First-principles data

formula; symmetry; method; remark; result
Al₂CoNi; P4/mmm; MACE-MPA-0 (machine-learned potential); -; "volume of the conventional unit cell 47.20 Å³; number of atoms in the cell 4"
ordered W₀.₅Mo₀.₅Se₂; Pmma; rev-vdW-DF2; -; "volume of the conventional unit cell (12 atoms) 252.8 Å³; volume per atom 21.07 Å³"
ordered Cs₀.₅K₀.₅Li₂Sb; Pmm2; r2SCAN+rVV10; -; volume of the conventional unit cell (8 atoms) 236.6 Å³
F₆HfRb₂; P3̄m1; PBE0; -; volume of the conventional unit cell (9 atoms) 162.9 Å³
AcFeO₆Pu; P312; r2SCAN+U; -; volume of the conventional unit cell (9 atoms) 136.1 Å³
AlZnZr₂; P4/mmm; SevenNet-l3i5 (machine-learned potential); doubtful: it relaxed to a cell whose proportions differ from the given one's by over 8%; "volume of the conventional unit cell 75.53 Å³; number of atoms in the cell 4"
Sr2Au3AlGa4; P-4m2; PBEsol; -; volume of the conventional unit cell (10 atoms) 207.2 Å³
AgKRbSb; P2₁/m; r2SCAN+rVV10; -; "volume of the conventional unit cell 280.1 Å³; number of atoms in the cell 8"